Calculated properties

Calculations on LiPdGeO4 (space group Imma, #74) with r2SCAN meta-GGA yield a net magnetic moment of 0.00 μB/formula unit.
Calculations on Ta6Co6Si (space group R-3m, #166) with DFT (PBEsol) yield a total magnetic moment per formula unit of 0.00 μB.